First-principles data

r2SCAN meta-GGA run on InAlSe2 (No. 119) finished: density = 4.80 g/cm³, energy above competing phases = 125 meV/atom, cohesive energy = 3.48 eV/atom
r2SCAN+rVV10 run on Hg2P2O7·2H2O (No. 2) finished: density = 5.51 g/cm³, energy above competing phases = 4 meV/atom, cohesive energy = 4.07 eV/atom
r2SCAN meta-GGA run on lanarkite (Pb2O(SO4)) finished: density = 6.95 g/cm³, cohesive energy = 4.37 eV/atom; vs observed: density = 6.92 g/cm³ (lanarkite, given as specific gravity)
DFT (PBEsol) run on L12 PtAu3 finished: volume = 16.5 Å³/atom
RPBE run on Cs2RbCaF5 (No. 25), compare: mixture finished: volume in RPBE = 25.30 Å³ per atom, formation energy in RPBE = -2.989 eV per atom
r2SCAN meta-GGA run on LiYBiSb (No. 129), spin polarization neglected finished: formation energy = -0.84 eV/atom
r2SCAN meta-GGA run on Bi3ScO3F6 (R-3) finished: density = 6.78 g/cm³, energy above competing phases = 60 meV/atom, cohesive energy = 4.50 eV/atom
r2SCAN meta-GGA run on AlBAs2 (No. 160), ε_biax = -1.5% in the (0001) plane finished: calculated smallest direct gap = 0.954 eV